DFT results

## Mo12P7 [P-6]
r2SCAN results
ρ × λ (worst axis): 42.4 ×10⁻¹⁶ Ω m²